First-principles data

1. orthorhombic Ba₂AuIn₂ in Amm2: r²SCAN hyperbolic window width 0.00 eV, average interband contribution to Im(ε) in the 800–2500 nm range 33
2. tetragonal Ba₂InO₃F in P4/nmm: r²SCAN maximum polar-mode LO frequency ω_LO 633 1/cm
3. orthorhombic ordered In₀.₅Ga₀.₅ in Pmmn: r²SCAN DOS at the Fermi level 0.40 per eV per atom
4. monoclinic ZrTa₂Te₆ in C2/m: r²SCAN+rVV10 bulk elastic modulus 32 GPa